Calculated properties

Task: estimate the r²SCAN+rVV10 result for PdCoO2(01-15) deposited on NaCl(100).
Answer: shortest nearest-neighbour distance across the interface 2.45 angstrom and dipole potential step across the interface 0.879 eV

Q: What does r²SCAN with HSE06 band edges give for Mn_Zn in SrZn2(AsO4)2 in P21/c, #14 (4e (0.43, 0.07, 0.72), under optimal growth conditions for forming this defect) (remark: further charges may be stable)?
A: The E_form at the VBM (q = +3) is -2.75 eV, the E_form at the VBM (q = +2) is -3.29 eV, the E_form at the VBM (q = +1) is -2.23 eV, the E_form at the VBM (q = 0) is 2.04 eV and the E_form at the VBM (q = -1) is 4.59 eV.

Q: What does SevenNet-l3i5 (machine-learned potential) give for Cu2GaInO4 in P-3m1, #164?
A: The ΔE_f is -1.20 eV atom⁻¹.

Q: What does hybrid DFT (HSE06) give for Tl3CrF6 in P21/c?
A: The calculated minimum direct energy gap is 4.58 eV and the calculated E_g (with SOC) is 4.28 eV.

Task: estimate the hybrid DFT (HSE06) result for F_i in amorphous Ta2O5 (average over sites) (remark: this method failed its lab check; a learned potential made the glass).
Answer: acceptor level (0/1−) above E_v 0.97 eV and acceptor level (0/1−) below E_c 3.91 eV

Task: estimate the hybrid DFT (HSE06) result for C3H7O5P in P21/c.
Answer: calculated energy gap 6.91 eV

Q: What does DFT (r2SCAN) give for LaRhPt2 in R-3m, #166?
A: The 5d orbital population per Pt atom (occupied states) is 8.9 and the centroid of the occupied Pt 5d PDOS (E_F = 0) is -3.64 eV.

Q: What does r²SCAN+SOC give for Pb2PdCl6 in P21/c, #14 (remark: The undoped crystal's own electrons and holes change the coefficient by 10 μV/K or more up to 10¹⁸ per cm³ at 900 K, and the second set's often at heavier doping and lower temperature too. Those values hang on the gap, and on giving electrons and holes the same relaxation time. r2SCAN usually makes a gap too narrow. HSE06 gives these bands a gap of 2.83 eV)?
A: The σ/τ in the direction of maximum conductivity at zero doping and T = 900 K is 0.0011 ×10¹⁸ per Ω m s, the undoped conductivity-to-relaxation-time ratio in the second most conductive principal direction at 900 K is 0.00064 ×10¹⁸ per Ω m s and the σ_3/τ (undoped, 900 K) is 6.5e-05 ×10¹⁸ per Ω m s.

Q: What does r²SCAN shifted to the HSE06 gap+SOC give for Rb3NbPo4 in I-43m, #217?
A: The direct contribution to the absorption coefficient at 589 nm is 19 per μm and the ideal PCE at 0.5 μm absorber thickness (direct transitions only) is 31.0 %.

Task: estimate the DFT (r2SCAN) result for Cu2Ga2SeS3 in C2, #5.
Answer: root-mean-square displacement of copper atoms along a at 298 K 0.119 angstrom, rms vibrational amplitude of Cu in the b direction at 298 K 0.120 angstrom, rms displacement of Cu along c at 298 K 0.118 angstrom, root-mean-square displacement of gallium atoms along a at 298 K 0.090 angstrom, rms vibrational amplitude of Ga in the b direction at 298 K 0.092 angstrom and rms displacement of Ga along c at 298 K 0.093 angstrom

Task: estimate the r²SCAN+rVV10 result for K5AgSb2 in R-3m, #166.
Answer: E above hull 0.0 meV/atom, crystal binding energy relative to isolated atoms 2.19 eV atom⁻¹, D_calc 3.12 g/cm3 and formation enthalpy with spin-orbit coupling -0.515 eV atom⁻¹

Task: estimate the hybrid DFT (HSE06) result for HfSi2 in P6222.
Answer: lowest ω_opt(Γ) (< 0 if imaginary) 103.4 cm-1

Task: estimate the r²SCAN+rVV10 result for Rb2OsBr4F2 in C2/m, #12.
Answer: E above hull 8 meV/atom, crystal binding energy relative to isolated atoms 3.56 eV atom⁻¹, D_calc 4.78 g/cm3 and formation enthalpy with spin-orbit coupling -1.572 eV atom⁻¹

Q: What does r²SCAN+rVV10 give for Sr2Ge2Bi in P4/mbm, #127?
A: The calculated energy gap is 0.00 eV.

Q: What does r²SCAN with HSE06 band edges give for Mg_Ga in Ga7AlAs8 in F-43m, #216 (Wyckoff position 24g (0.0, 0.25, 0.25), chemical potential limit giving the lowest defect formation energy)?
A: The E_form at the VBM (q = 0) is 1.07 eV and the E_form at the VBM (q = -1) is 1.11 eV.

Task: estimate the DFT (r2SCAN) result for Cs2Cu3ZrF12 in R-3m, #166 (remark: has imaginary modes).
Answer: most negative phonon frequency -26 cm-1, highest phonon frequency ω_max 605 cm-1 and maximum longitudinal phonon frequency at the Gamma point 602 cm-1